Calculated properties

GaN [P42/mnm]; r2SCAN; energy above hull: 56 meV/atom; cohesive energy: 4.41 eV/atom; density: 5.84 g/cm³; vs lab value: GaN (wurtzite, P63mc): cohesive energy 4.48 eV per atom, density 6.15 g/cm³
In7TaPd8 [I4mm], close dopant pair; r2SCAN (remark: doubtful); interaction energy of the pair (negative for attraction): -0.254 eV
Zn9Rh2Ca3 [Immm]; r2SCAN; formation energy: -0.4 eV per atom
Sn2Pb3S2Se3 [R3m], (11-20) facet, 8.4 Å slab; MS0 (remark: doubtful: the cells may differ in a second way, such as a distortion that only some of them made, so their differences needn't come from the stated change); surface electron affinity: 3.4 eV
Gd2BaSi3O10 [P21/m]; r2SCAN and HSE06; highest polar longitudinal frequency: 1077 cm-1
Nb2MoN3 [P63/mmc]; MACE-MPA-0 (machine-learned potential); elastic constant C44: 108.2 GPa; Poisson's ratio (Hill average): 0.325; longitudinal speed of sound in a polycrystal: 7.653 km/s; transverse speed of sound in a polycrystal: 3.894 km/s; elastic Debye temperature: 590.6 K
WGaInO6 [P-31c]; PET-OMat-S+D3(BJ) (machine-learned potential); elastic constant C44: 69.39 GPa; Poisson's ratio (Hill average): 0.307; longitudinal speed of sound in a polycrystal: 5.941 km/s; transverse speed of sound in a polycrystal: 3.137 km/s; elastic Debye temperature: 459.7 K
PtLa [Cmcm]; r2SCAN; states at Fermi level with spin-orbit coupling: 0.71 per eV per atom; cohesive energy with spin-orbit coupling: 5.74 eV/atom
SnCuCa [P-6m2]; r2SCAN; theoretical band gap: 0.0 eV
IrC [P63/mmc]; MACE-MPA-0 (machine-learned potential); lowest optical phonon at the zone centre (negative if imaginary): -788.6 cm⁻¹
Sc2ON [P4/mmm]; r2SCAN; formation energy: -2.7 eV per atom
Ag3AsS3 [R3c]; r2SCAN + spin-orbit coupling; undoped Seebeck coefficient (900 K): 5 μV/K
LaScO3/PbHfO3 heterojunction grown on PbHfO3(001); a dielectric-dependent hybrid + spin-orbit coupling (remark: this method failed a lab check: barrier for electrons); electron barrier from the first layer into the second: -1.793 eV
Ag5SbS4 [Immm]; r2SCAN shifted to the HSE06 gap; refractive index at long wavelengths: 3.48; electronic permittivity: 12.1; refractive index at 589 nm: 3.89; birefringence at long wavelengths: 0.232; birefringence at 589 nm: 0.238; onset of direct absorption at 1 per μm: 1.38 eV
ZnCu4Pt5 [P4/mmm]; r2SCAN; formation energy: -0.3 eV per atom
In3NpBr6 [P21/c]; r2SCAN+U; other spins edge below the valence band top: 0.52 eV; other spins edge above the conduction band bottom: 0.11 eV
NpCs2Br6 [Fm-3m]; r2SCAN+rVV10; electron density of states mass: 11 m_e; effective density of conduction states at 300 K: 9.4e+20 per cm³; distance to the next conduction band of its spin: 0.00 eV; hole mass: 14 m_e; hole density of states mass: 11 m_e; effective density of valence states at 300 K: 9.7e+20 per cm³
WLi4O5 [P-1], V(W) defect; r2SCAN with HSE06 band edges; transition level above valence band (+1/0): 1.72 eV; transition level below conduction band (+1/0): 3.33 eV; transition level above valence band (0/-1): 2.28 eV; transition level below conduction band (0/-1): 2.78 eV
InNi6Sb [Pmm2]; r2SCAN; absorption of a small sphere in water (400 to 700 nm): 24 μm²/μm³; absorption of a small sphere in water (700 to 1350 nm): 5.1 μm²/μm³
Al3ScC3 [P63/mmc]; r2SCAN; elastic constant (C11): 395 GPa; elastic constant (C12): 105 GPa; elastic constant (C13): 69.1 GPa; elastic constant (C33): 332 GPa; elastic constant (C44): 159 GPa
La2CoGaC [P4/mmm]; r2SCAN; log moment slope with log volume: 1.49; hydrostatic bulk modulus: 81.1 GPa
Mo0.75W0.25Te2 on ZrSeS; r2SCAN+rVV10 (remark: unreliable, as it has next to no gap); binding energy: 15.48 meV/Å²; spacing: 3.577 Å; interface dipole: -0.185 eV
Li4SSe [R-3m]; PBEsol; elastic Debye temperature: 459.9 K
CdSiN2 [I-42d], -2.4% equibiaxial strain in (001); optB88-vdW; theoretical band gap: 1.9 eV